DFT (r2SCAN) gives MoN3Na3 (Cc) an elastic constant C11 of 87.0 GPa, an elastic constant C12 of 49.8 GPa, an elastic constant C13 of 34.9 GPa, an elastic constant C22 of 83.6 GPa, an elastic constant C23 of 30.3 GPa and an elastic constant C33 of 121 GPa.

DFT (r2SCAN) gives fcc H2Np a N(EF) including spin-orbit coupling of 0.35 per eV per atom.

DFT (r2SCAN) predicts that BaSrSi (Pnma) has an average Ba vibrational frequency ωav of 77 cm⁻¹, an average Sr vibrational frequency ωav of 84 cm⁻¹ and an average Si vibrational frequency ωav of 180 cm⁻¹.

DFT (r2SCAN) gives YIrAl11 (C2/m) an elastic constant C11 of 179 GPa, an elastic constant C12 of 67.3 GPa, an elastic constant C13 of 74.9 GPa, an elastic constant C22 of 191 GPa, an elastic constant C23 of 81.9 GPa and an elastic constant C33 of 125 GPa.

DFT (r2SCAN) predicts that CrNbRuTa (F-43m) (remark: metallic, and in good metals electrons carry most of the heat) has a B/G of 2.34, a longitudinal acoustic velocity of 5.79 km/s, a S-wave velocity VS of 3.02 km/s, a vm of 3.38 km/s, a characteristic Debye temperature Θ of 406 K and a minimal lattice thermal conductivity (k_min) of 1.1 W/m-K.

DSH predicts that CsK2InCl6 (R3) has a theoretical widest gap in the density of states around EF of 7.796 eV and a theoretical gap between the highest occupied and lowest unoccupied levels of 7.796 eV.

r²SCAN+rVV10 with HSE06 band edges gives H(i) in Br2Zn (I41/acd) (in the growth limit that most favours this defect) an E_form at the VBM (q = +1) of -0.22 eV, an E_form at the VBM (q = 0) of 2.89 eV and an E_form at the VBM (q = -1) of 4.87 eV.

r²SCAN+rVV10 predicts that C15H18ClNO4S (P21) has an electron effective mass me* at 2° from a of 5.7 m_e and an effective electron mass in the b direction of 8.0 m_e.